Task: estimate the r²SCAN+rVV10 result for 2L-GaSe (remark: this method failed a lab check: work of separation).
Answer: interfacial work of separation 0.238 J m-2

Task: estimate the r²SCAN+rVV10 result for HfGeO4(112) grown on KTbS2(0001).
Answer: separation work 0.36 J m-2, d_min (film–substrate) 2.60 Å and dipole potential step across the interface 3.43 eV